First-principles data

Q: What does r²SCAN give for Bi6O15P2Zn (C2, No. 5)?
A: The mean Bader basin volume (Bi) is 18.8 Å³, the mean Bader basin volume (Zn) is 10.7 Å³, the mean Bader basin volume (P) is 2.9 Å³ and the mean Bader basin volume (O) is 14.3 Å³.

Task: estimate the r2SCAN+rVV10 result for CeLiPo2 (R-3m, No. 166).
Answer: electron density of states mass 20 m_e, effective density of conduction states at 300 K 2.2e+21 per cm³, distance to the next conduction band of its spin 0.00 eV, hole density of states mass 28 m_e, effective density of valence states at 300 K 3.7e+21 per cm³ and distance to the next valence band of its spin 0.30 eV

Q: What does HSE give for Mn2Te6Ti (P-3m1, No. 164)?
A: The density of states within about 0.2 eV of the Fermi level is 0.334 states/eV per atom, the spin polarisation near the Fermi level is 65.07 % and the largest spin moment on one atom is 3.862 μB.

Task: estimate the r²SCAN result for AgGeRhS4 (Imma, No. 74) (for T = 600 K).
Answer: frequency below which heat is carried (50%) 42 cm-1 and frequency below which heat is carried (90%) 155 cm-1

Q: What does r²SCAN give for ordered BaMg0.75Zn0.25 (P4/mmm, No. 123)?
A: The colour CIELAB (L*) is 79, the colour CIELAB (a*) is -4, the colour CIELAB (b*) is 2 and the colour CIELAB (C*) is 5.

Task: estimate the r²SCAN result for Ir3Mg4Zn (I4/mmm, No. 139).
Answer: absorption of a small sphere in water (400 to 700 nm) 20 μm²/μm³ and absorption of a small sphere in water (700 to 1350 nm) 3.9 μm²/μm³

Q: What does GGA-PBEsol give for Co3Nb4Ni (Amm2, No. 38)?
A: The density is 9.132 g/cm³, the mean distance to the nearest neighbour is 2.539 Å, the lattice constant a is 4.202 Å, the lattice constant b is 2.811 Å, the lattice constant c is 18.69 Å and the mean distance from the Nb site to its first shell of neighbours is 2.694 Å.

Q: What does r²SCAN give for CSi (Pa-3, No. 205)?
A: The magnetic moment is 0.00 μB/atom.

Task: estimate the r²SCAN result for Hf6IrSe2 (P-62m, No. 189).
Answer: volume 19.3 Å³/atom

Task: estimate the r²SCAN result for Sc2GaAlN4 (P4/mmm) (at 1.5 GPa) (remark: without LO-TO splitting).
Answer: highest zone-center phonon 758 cm-1

Task: estimate the r²SCAN result for MnNbNi2 (P4/mmm, No. 123).
Answer: absorption of a small sphere in water (400 to 700 nm) 8.4 μm²/μm³ and absorption of a small sphere in water (700 to 1350 nm) 3.2 μm²/μm³

Task: estimate the r²SCAN result for Li2RhGa (F-43m).
Answer: formation energy -0.49 eV/atom

Task: estimate the LDA+SOC result for Hf2Pb (I4/mmm).
Answer: density of states within about 0.2 eV of the Fermi level 0.569 states/eV per atom and mean Fermi velocity 3.300 10⁵ m/s

Task: estimate the r2SCAN+rVV10 result for Br6GdIn (C2, No. 5).
Answer: electrons per atom (filled shells, Gd 5d) 1.7, electrons per atom (filled shells, Gd 4f) 7.1, band centre from the valence band top (filled shells, Gd 4f) -3.76 eV, electrons per atom (filled shells, In 5s) 0.9, band centre from the valence band top (filled shells, In 5s) -5.49 eV and electrons per atom (filled shells, In 5p) 1.5

Task: estimate the r2SCAN+rVV10 result for Li2Se6UY2 (C2/m, No. 12).
Answer: energy above hull 27 meV/atom, cohesive energy 4.92 eV/atom, density 5.42 g/cm³ and formation energy with spin-orbit coupling -1.815 eV/atom

Task: estimate the r2SCAN-L result for the neutral Ge self-interstitial in hexagonal Ge3Nb5 (Ge-rich limit, 32-atom supercell) (remark: doubtful: it includes the strain energy of another functional's geometry).
Answer: formation energy -0.70 eV